{"formula": "NbCo4Cu", "sg": "F-43m", "xc": "OFR2", "remark": "doubtful: it includes the strain energy of another functional's geometry", "formation energy from the elements [eV per atom]": -0.04}
{"formula": "potassium rhenium oxide (KReO4)", "sg": "I4_1/a, tetragonal", "xc": "r²SCAN", "electron polaron coupling constant α": 6.90, "hole Fröhlich coupling constant": 10.1, "average LO phonon energy [meV]": 33}
{"formula": "platinum selenide (PtSe)", "sg": "P4_2/mmc, tetragonal", "xc": "r²SCAN", "average atomic basin volume of platinum from Bader analysis [Å^3]": 23.1, "average atomic basin volume of selenium from Bader analysis [Å^3]": 20.2}
{"formula": "Ag2Te3", "sg": "Immm", "xc": "r2SCAN+rVV10", "worst-axis resistivity scaling figure of merit ρ0 × λ [×10⁻¹⁶ Ω m²]": 597}